Computed values

Calculations on CaBi$_{3}$Fe$_{3}$TiO$_{12}$ (space group R3, No. 146) with DFT (r2SCAN) (remark: another spin order may be lower) yield a net moment of 15.0 μB/formula unit. With r2SCAN+rVV10, we obtain for RbC$_{8}$Te (space group C2/m, No. 12) a magnetic moment per formula unit of 0.00 μB. Calculations on NaIr2O6 (space group P-31m) with DFT (r2SCAN) yield a net magnetic moment per formula unit of 0.00 μB. With r2SCAN+rVV10, we obtain for Sc$_{2}$ON (space group R$\bar{3}$m, No. 166) a total magnetic moment of 0.00 μB per formula unit. Calculations on CeCu2Al5 (space group Immm) with DFT (r2SCAN) yield a net magnetic moment of 0.99 μB per formula unit. With PBEsol+SOC, we obtain for LiFeHfSnO$_{6}$ (space group R3, No. 146) (remark: not the ground state) a magnetic moment of 5.00 μB/formula unit. Calculations on Pd$_{2}$GaSb (space group P2$_{1}$/c, No. 14) with DFT (r2SCAN) yield a net moment of 0.00 μB per formula unit. With DFT (r2SCAN), we obtain for calcium zirconate (CaZrO$_{3}$) (space group R$\bar{3}$, No. 148) a net moment per formula unit of 0.00 μB.